Calculated properties

WC run on MoLa2O6 (I-42m, No. 121) finished: unit cell volume = 292.0 Å³, number of atoms in the cell = 18, volume per atom = 16.22 Å³
PBEsol+U run on ordered Ba0.5Sr0.5TiO3 (Cm, No. 8) (remark: doubtful) finished: unit cell volume = 248.2 Å³, number of atoms in the cell = 20